At the DFT (r2SCAN) level, MgSeO4 (space group Pnma) shows a valence-band separation Ev1 − Ev2 of 0.00 eV.
At the DFT (r2SCAN) level, cesium iridium silver hydride (Cs2IrAgH6) (space group P-3m1) shows a valence-band separation Ev1 − Ev2 of 0.00 eV.
At the r²SCAN+rVV10 level, C10H20O7 (space group P-1) shows a valence-band separation Ev1 − Ev2 of 0.05 eV.
At the r²SCAN+rVV10 level, LiRb2AsS4 (space group Fddd) shows a valence-band separation Ev1 − Ev2 of 0.00 eV.
According to r²SCAN+rVV10, rubidium lead vanadium sulfide (RbPbVS4) (space group P2_1/m) has a valence-band separation Ev1 − Ev2 of 0.00 eV.
According to DFT (r2SCAN), thallium actinium bismuth oxide (TlAcBi2O6) (space group R3) has a valence-band separation Ev1 − Ev2 of 0.14 eV.
At the DFT (r2SCAN) level, barium tin vanadium oxide (BaSnV2O8) (space group P-3) shows a valence-band separation Ev1 − Ev2 of 0.00 eV.
At the DFT (r2SCAN) level, Ag8SiS6 (space group Pmn2_1) shows a valence-band separation Ev1 − Ev2 of 0.03 eV.